DFT results

r2SCAN meta-GGA predicts that perovskite CaH$_3$Pd in Pm$\bar{3}$m has a unit-cell volume (5 atoms) of 50.65 Å³.
DFT (PBE) gives CaGa2As2 in R-3m a unit cell volume (hexagonal axes, 15 atoms) of 355.5 Å³.
SevenNet-l3i5 (machine-learned potential) predicts that CdCoCu$_4$O$_6$ in Pmm2 (remark: not the ground state) has a volume of the conventional unit cell of 135.5 Å³ and a number of atoms in the cell of 12.
PET-OMAD-S (machine-learned potential) predicts that KLaHfTiO6 in F-43m has a unit cell volume (Z = 4) of 509.2 Å³.
r2SCAN meta-GGA gives MgMo$_2$O$_7$ (magnesium dimolybdate) in P2$_1$ a conventional cell volume of 343.6 Å³ and a number of formula units Z of 2.
r2SCAN meta-GGA gives Ni$_3$PS in P2$_1$/m a volume of the conventional unit cell of 136.8 Å³ and a number of atoms in the cell of 10.
r2SCAN+rVV10 predicts that KS$_2$Sb in C2/c has a unit cell volume of 458.4 Å³ and a number of formula units Z of 4.
DFT (PBE) predicts that Cu$_2$O$_2$Sr in I4$_1$/amd has a unit cell volume of 302.8 Å³ and a number of atoms in the cell of 20.
optB86b-vdW predicts that AgCu$_3$Ta$_2$ in P3m1 has a volume of the conventional unit cell of 90.48 Å³ and a number of atoms in the cell of 6.
r2SCAN+U gives Ba3NiO4 in R3c a unit cell volume (hexagonal axes, 48 atoms) of 889.9 Å³.
SevenNet-0 (machine-learned potential) predicts that CuGeTb in P6$_3$mc has a volume of the conventional unit cell (Z = 2) of 115.2 Å³.
PET-OMat-S (machine-learned potential) predicts that A-lanthanum oxide has a unit cell volume of 82.96 Å³, a number of atoms in the cell of 5 and a volume per atom of 16.59 Å³.
SevenNet-l3i5 (machine-learned potential) predicts that cubic strontium hafnate has a cell volume V of 70.99 Å³ and a number of atoms in the cell of 5.
MACE-MPA-0 (machine-learned potential) predicts that Fe$_4$InLiO$_8$ in F$\bar{4}$3m (remark: not the ground state) has a cell volume V of 654.6 Å³, a number of formula units Z of 4 and a volume per atom of 11.69 Å³.
r2SCAN meta-GGA predicts that AuGePd$_6$ in P4/mmm has a volume of the unit cell of 121.2 Å³, a number of formula units Z of 1 and a volume per atom of 15.15 Å³.
DFT-LDA gives IrLiSiZr in F$\bar{4}$3m a cell volume (Z = 4) of 227.8 Å³.
r2SCAN+SOC predicts that AlTa$_2$W in P4/mmm has a volume of the unit cell of 67.07 Å³ and a number of formula units Z of 1.
DFT (PBEsol) gives Ag$_4$Au$_4$Pt in I4/mmm a cell volume of 298.1 Å³ and a number of atoms in the cell of 18.
DFT (PBEsol) predicts that gamma-Si3N4 in Fd-3m has a volume of the conventional unit cell (Z = 8) of 464.9 Å³.
PET-OMat-S (machine-learned potential) predicts that HgPb$_2$SeTe$_2$ in I4/mmm has a volume of the conventional unit cell of 392.8 Å³, a number of atoms in the cell of 12 and a volume per atom of 32.73 Å³.
DFT (PBEsol) gives Mo$_2$NiPt in Pmm2 a conventional cell volume (4 atoms) of 55.66 Å³ and a volume per atom of 13.91 Å³.
DFT (PBEsol) gives CdPb$_4$S$_2$Se$_3$ in R$\bar{3}$m a conventional cell volume (hexagonal axes) of 780.1 Å³ and a number of formula units Z of 3.
r2SCAN meta-GGA predicts that C$_{11}$Nb$_6$Zr$_6$ in C2/m has a unit cell volume (46 atoms) of 580.5 Å³ and a volume per atom of 12.62 Å³.
r2SCANh gives B$_2$CuLiSe$_4$ in I$\bar{4}$ a conventional cell volume of 274.4 Å³, a number of atoms in the cell of 16 and a volume per atom of 17.15 Å³.